First-principles data

Within PET-OMAD-S (machine-learned potential), Cs2Mg2Si2O7 (P-31m) is found to have a lowest zone-centre optic mode frequency (negative when imaginary) of 56.63 cm^-1, an isotropic average of the lattice thermal conductivity tensor at room temperature of 3.747 W/(m K), a κ_L perpendicular to c at room temperature of 2.812 W/(m K), a κ_L along the c axis at room temperature of 5.616 W/(m K) and an average lattice thermal conductivity of the isotopically pure crystal at room temperature of 3.776 W/(m K).

CsCl-type nickel monoaluminide (under uniaxial strain of +1% in the [110] direction) was studied in EAM (force field), where its lowest zone-centre optic mode frequency (negative when imaginary) equals 317.7 cm^-1.

Within PET-OMAD-S (machine-learned potential), Ti₄GaGeN₂ (No. 187) is found to have a lowest zone-centre optic mode frequency (negative when imaginary) of 95.35 cm^-1.

Within HSE06 hybrid DFT, WAlO₄ (No. 65) (under uniaxial strain of -1.5% in the [001] direction) is found to have a lowest zone-centre optic mode frequency (negative when imaginary) of 164.9 cm^-1.

Within PET-OMat-S (machine-learned potential), Sc2ZrAl6 (P6/mmm) is found to have a lowest zone-centre optic mode frequency (negative when imaginary) of 126.3 cm^-1.

CaSbO₂Cl (No. 11) was studied in r2SCAN meta-GGA, where its lowest zone-centre optic mode frequency (negative when imaginary) equals 87.52 cm^-1, its direction-averaged optical dielectric constant equals 3.650 and its n_∞ (orientational average) equals 1.910.

Rb₂SrOsO₆ (No. 225) (at the lattice parameters of K₂SrOsO₆) was studied in DFT (PBEsol), where its lowest zone-centre optic mode frequency (negative when imaginary) equals 64.08 cm^-1.

Rb₂In₂PbSn (No. 99) was studied in HSE06 hybrid DFT, where its lowest zone-centre optic mode frequency (negative when imaginary) equals 25.01 cm^-1.

NaLiCd₂I₆ (No. 8) was studied in r2SCAN meta-GGA, where its lowest zone-centre optic mode frequency (negative when imaginary) equals 20.22 cm^-1, its direction-averaged optical dielectric constant equals 3.780 and its n_∞ (orientational average) equals 1.944.

Be₃ZnSe₄ (No. 215) (at 10 gigapascals) was studied in HSE06 hybrid DFT, where its lowest zone-centre optic mode frequency (negative when imaginary) equals 100.6 cm^-1.

PtNiSe₄ (No. 12) (at the lattice parameters of PtNiS₄) was studied in r²SCAN+D3(BJ), where its lowest zone-centre optic mode frequency (negative when imaginary) equals 93.58 cm^-1.

KGaSnSeS₃ (No. 1) was studied in HSEsol, where its lowest zone-centre optic mode frequency (negative when imaginary) equals 59.65 cm^-1.

CrB4 (Immm) (-0.8% uniaxial strain along [100]) was studied in MACE-MPA-0 (machine-learned potential), where its lowest zone-centre optic mode frequency (negative when imaginary) equals 371.3 cm^-1.

NaNCO (No. 160) (at 7.5 gigapascals) was studied in DFT (PBEsol), where its lowest zone-centre optic mode frequency (negative when imaginary) equals 165.0 cm^-1.

Re3Si (Pm-3n) was studied in PET-OMat-S (machine-learned potential), where its lowest zone-centre optic mode frequency (negative when imaginary) equals -55.27 cm^-1.

Within PET-OMAD-S (machine-learned potential), VPd₇ (No. 139) (under uniaxial strain of -1% in the [110] direction) is found to have a lowest zone-centre optic mode frequency (negative when imaginary) of 105.8 cm^-1.

Within DFT (PBEsol), RbK₂ReO₄ (No. 82) (at 5 gigapascals) is found to have a lowest zone-centre optic mode frequency (negative when imaginary) of 101.2 cm^-1, a direction-averaged optical dielectric constant of 3.391, a n_∞ (orientational average) of 1.842 and a birefringence Δn (n_e − n_o) of -0.113.

Within HSE06 hybrid DFT, Nb3N (P-6m2) is found to have a lowest zone-centre optic mode frequency (negative when imaginary) of -80.91 cm^-1.

GaSiO₃ (No. 162) was studied in MACE-MPA-0 (machine-learned potential), where its lowest zone-centre optic mode frequency (negative when imaginary) equals 174.6 cm^-1.

Ba₂O₂Te (No. 12) was studied in HSE06 hybrid DFT, where its lowest zone-centre optic mode frequency (negative when imaginary) equals 54.71 cm^-1.

CdAuSn (F-43m) was studied in SevenNet-0 (machine-learned potential), where its lowest zone-centre optic mode frequency (negative when imaginary) equals 86.80 cm^-1.

HfSeH₂ (No. 31) was studied in r2SCAN meta-GGA, where its lowest zone-centre optic mode frequency (negative when imaginary) equals 81.22 cm^-1.

Within HSE06 hybrid DFT, KHBr₂ (No. 166) is found to have a lowest zone-centre optic mode frequency (negative when imaginary) of 51.40 cm^-1.

Ni2Cd3 (P-3m1) was studied in DFT (PBEsol), where its lowest zone-centre optic mode frequency (negative when imaginary) equals 92.39 cm^-1.